Simulation summary

r2SCAN+D3(BJ)-ATM run on MoSi2-type HfPd2 finished: energy of formation = -0.8 eV per atom
r2SCAN meta-GGA run on YNi5Si2 (#71) finished: electrons per atom (filled shells, Y 4d) = 2.3, band centre from the Fermi level (filled shells, Y 4d) = -2.83 eV, electrons per atom (filled shells, Ni 3d) = 8.9, band centre from the Fermi level (filled shells, Ni 3d) = -2.27 eV, electrons per atom (filled shells, Si 3p) = 3.1, band centre from the Fermi level (filled shells, Si 3p) = -4.30 eV